Sc2TiZn6 in P6/mmm was studied in r²SCAN, where its total magnetic moment per formula unit equals 1.31 μB.

Within LAK, orthorhombic Fe2MnPd5Pt4 in Pmmm (remark: another spin order may be lower) is found to have a total magnetization of 14.36 μB per formula unit.

hexagonal GdHS in P-6m2 was studied in PBEsol+SOC (remark: other calculations of this phase find no net moment), where its net magnetic moment equals 6.96 μB/formula unit.

tetragonal BeF4Mn in I41/a was studied in r²SCAN+U, where its total spin moment per formula unit equals 5.00 μB.

AgP2VS6 in P2/c was studied in r²SCAN+D3(BJ) (remark: not the ground state), where its total magnetization equals 2.00 μB per formula unit.

K3Na11Co2O9 in P3 was studied in r²SCAN (remark: another spin order may be lower), where its total spin moment equals 6.0 μB/formula unit.

Au2FeVF7 in Imma was studied in r²SCAN (remark: another spin order may be lower), where its total magnetic moment equals 6.13 μB per formula unit.

monoclinic CuF4Mg in P21/c was studied in HISS, where its net moment per formula unit equals 1.00 μB.

BLaO5Si stillwellite in P31 was studied in r²SCAN, where its total spin moment equals 0.00 μB per formula unit.

LiBe2MnN4 in Pmn21 was studied in GGA-PBE, where its magnetic moment per formula unit equals 0.00 μB.

Within r²SCAN, orthorhombic CuLaN2Sr in Cmmm is found to have a total magnetic moment per formula unit of 0.00 Bohr magnetons.

Within r²SCAN, hexagonal Ba2Ga3Si in P-6m2 is found to have a total spin moment of 0.00 μB/formula unit.

Within r²SCAN+rVV10, Gd3InO6 in R-3 is found to have a magnetic moment of 0.00 μB/formula unit.

Au3Ag4Co2In3 in P3m1 was studied in r²SCAN (remark: another spin order may be lower), where its total magnetization equals 3.78 μB per formula unit.

Within r²SCAN, Fe13Co3 in P4/mmm is found to have a total magnetic moment of 39.96 μB/formula unit.

Within AM05, KRbCo4Se4 in Cmmm (remark: another spin order may be lower) is found to have a net moment of 3.49 μB/formula unit.